When a bilayer with PdSe2 on top of WSe2 is calculated with r2SCAN+rVV10 with HSE06 band edges (remark: this method failed a lab check: barrier for holes), the valence band step from the top layer to the bottom layer is 0.686 eV.

When a Tm-for-Ca substitution (Tm_Ca) in cubic inverse perovskite Ca3GeO (in the growth that favours it most) is calculated with r2SCAN with HSE06 band edges (remark: further charges may be stable), the defect formation energy of the +1 charge state for EF at the valence band edge is 0.16 eV and the defect formation energy of the 0 charge state for EF at the valence band edge is 0.64 eV.

When CuBiS2 [R-3m] is calculated with r2SCAN+rVV10, the 6s orbital population per Bi atom (occupied states) is 2.0, the occupied Bi 6s band centre relative to the VBM is -10.12 eV, the 6p orbital population per Bi atom (occupied states) is 2.1, the 3d orbital population per Cu atom (occupied states) is 9.7, the occupied Cu 3d band centre relative to the VBM is -1.43 eV and the 3p orbital population per S atom (occupied states) is 4.8.

When Hf2Si (10-10) [P-62m] (18.8 Å film) is calculated with WC, the electronic DOS in a window of about ±0.2 eV centered on the Fermi energy is 0.686 states/eV per atom.

We ran PET-OMat-S (machine-learned potential) on RhNb [P2/m] (at 3 GPa) and found that its lowest zone-center optical phonon frequency (negative if imaginary) is 86.09 cm-1.

When Na2BO4H4Cl [P4/nmm] is calculated with r2SCAN+rVV10, the total magnetic moment per atom is 0.0 Bohr magnetons per atom.

When a neutral Al vacancy in Ga3AlP2Sb2 [C2] (32-atom cell) is calculated with HSE06, the calculated largest energy gap near the Fermi level is 0.716 eV and the calculated highest occupied to lowest unoccupied eigenvalue gap is 0.000 eV.

When Zr5AgSn3 [P63/mcm] is calculated with r²SCAN, the elastic constant C11 is 207 GPa, the elastic constant C12 is 89.4 GPa, the elastic constant C13 is 55.9 GPa, the elastic constant C33 is 218 GPa and the elastic constant C44 is 48.7 GPa.

We ran r2SCAN+rVV10 on amorphous Hf0.52Si0.48O2 (remark: a learned potential made the glass) and found that its gravimetric density is 5.712 g/cc, its E-modulus is 94.178 GPa, its mean cationic coordination number ⟨CN⟩ is 5.070, its average bond length is 1.912 angstrom and its ΔEf is -3.306 eV/atom.

When Pt3NiLi2 (21-31) [P-62m] is calculated with r²SCAN, the surface energy is 1.6 J m⁻².

When ZrNi2Si2 [I4/mmm] is calculated with mBEEF, the formation energy per atom is -0.8 eV/atom.

When HfZrAs2S2 [Imm2] is calculated with r²SCAN, the elastic constant C44 is 60.8 GPa, the elastic constant C55 is 86.1 GPa and the elastic constant C66 is 54.9 GPa.

We ran r2SCAN and r2SCAN+rVV10 on Ag2SiSe3 [Cc] (remark: signs depend on the cell's orientation) and found that its ionic contribution to the Pockels coefficient r11 is 2.46 pm/V, its ionic contribution to the Pockels coefficient r21 is -1.33 pm/V, its ionic contribution to the Pockels coefficient r62 is -0.62 pm/V, its ionic contribution to the Pockels coefficient r23 is 0.83 pm/V, its ionic contribution to the Pockels coefficient r42 is 0.55 pm/V and its ionic contribution to the Pockels coefficient r31 is -0.48 pm/V.

When AgAu5Al [P4/mmm] is calculated with r²SCAN, the shortest Au–Al bond length is 2.59 angstrom, the shortest Ag–Au bond length is 2.93 angstrom and the nearest-neighbour Au–Au distance is 2.93 angstrom.

We ran r2SCAN+SOC on conduction electrons in Pd3Cs2Se4 [Fmmm] (remark: The undoped crystal's own electrons and holes change the coefficient by 10 μV/K or more up to 10¹⁸ per cm³ at 900 K, and the second set's often at heavier doping and lower temperature too. Those values hang on the gap, and on giving electrons and holes the same relaxation time. r2SCAN usually makes a gap too narrow. HSE06 gives these bands a gap of 1.80 eV) and found that its Seebeck coefficient S at T = 900 K and doping concentration 1e+18 cm⁻³ is -660 uV/K, its Seebeck coefficient S at T = 900 K and doping concentration 1e+19 cm⁻³ is -554 uV/K, its Seebeck coefficient S at T = 900 K and doping concentration 1e+20 cm⁻³ is -357 uV/K and its Seebeck coefficient S at T = 900 K and doping concentration 1e+21 cm⁻³ is -158 uV/K.

We ran r2SCAN+D3(BJ) on Ge3SSe3Te2 [P3m1] (-1.2% biaxial strain in the (0001) plane) and found that its volume per atom is 24 Å³ per atom.

When Au5InGe [P4/mmm] is calculated with r²SCAN, the volume-specific absorption cross-section σ_abs/V of a small sphere in H₂O (400–700 nm) is 19 μm²/μm³ and the volume-specific absorption cross-section σ_abs/V of a small sphere in H₂O (700–1350 nm) is 3.1 μm²/μm³.

When Y4CoSe3 [P2/c] is calculated with HSE06, the calculated direct band gap is 0.64 eV.

When Fe3Ni2P6TeO24 [R3] is calculated with r2SCAN+U, the E_above_hull is 48 meV per atom, the volumetric mass density is 3.74 g/cc and the formation energy per atom including spin-orbit coupling is -2.032 eV/atom.

We ran r2SCAN+rVV10 on SnPbLi2Cl6 [R3] and found that its E_above_hull is 31 meV per atom, its crystal binding energy relative to isolated atoms is 3.39 eV/atom, its volumetric mass density is 3.86 g/cc and its formation energy per atom including spin-orbit coupling is -1.590 eV/atom.

We ran r2SCAN+rVV10 on Ga2AtBr [C2/m] and found that its occupied Br 4p band centre relative to the VBM is -4.34 eV.

We ran PBEsol+DMFT on Ni2MnRhSe8 [C2/m] (at 2 GPa) (remark: not the ground state) and found that its maximum long-time d-shell magnetic moment in the paramagnetic phase is 3.135 μ_B and its largest unscreened (instantaneous) d-shell local moment is 3.382 μ_B.

When Al3NP2 [P-4m2] is calculated with HSE06, the calculated largest energy gap near the Fermi level is 1.135 eV and the calculated highest occupied to lowest unoccupied eigenvalue gap is 1.135 eV.

When Sr2AgB2O6 [C2/m] is calculated with r²SCAN, the shear modulus is 28.9 GPa, the E-modulus is 77.3 GPa, the transverse contraction ratio is 0.34, the volumetric mass density is 4.80 g/cc, the bulk modulus B is 69.9 GPa and the universal anisotropy index (5G_V/GR + KV/KR − 6) is 3.0.